Computed values

vdW-DF2 gives Zr2PtPd3Si4 (P-4m2) a unit cell volume of 176.7 Å³, a number of formula units Z of 1 and a volume per atom of 17.67 Å³. r2SCAN meta-GGA predicts that TiMoGa₂Ge₂ (P1) has a unit cell volume (12 atoms) of 185.0 Å³. MACE-MPA-0 (machine-learned potential) gives RhSn2 (Fm-3m) a unit cell volume (12 atoms) of 260.4 Å³. DFT-LDA predicts that SnGe (P2/c) has a unit cell volume of 87.84 Å³ and a number of formula units Z of 2. r²SCAN+U gives Ba2PtPuO6 (C2/m) a unit cell volume (20 atoms) of 331.4 Å³ and a volume per atom of 16.57 Å³. r²SCAN+rVV10 gives S (R3̄m) a unit cell volume (hexagonal axes) of 50.23 Å³, a number of atoms in the cell of 3 and a volume per atom of 16.75 Å³. HSE06 hybrid DFT gives GaV₃O₈ (P2₁/m) a unit cell volume of 271.0 Å³ and a number of formula units Z of 2. DFT (PBEsol) gives wurtzite AlSb (P6₃mc) a unit cell volume (Z = 2) of 116.4 Å³ and a volume per atom of 29.09 Å³. PET-OMAD-S (machine-learned potential) predicts that NbCu2 (P6/mmm) has a unit cell volume (Z = 1) of 40.05 Å³. r²SCAN+rVV10 gives Na₃Bi (P6₃/mmc) a unit cell volume (8 atoms) of 223.6 Å³. MACE-MPA-0 (machine-learned potential) predicts that Cu₂TlTe₂ (I4/mmm) has a unit cell volume (10 atoms) of 256.3 Å³. DFT (PBE) gives NbWC (P3m1) a unit cell volume (Z = 1) of 40.00 Å³ and a volume per atom of 13.33 Å³.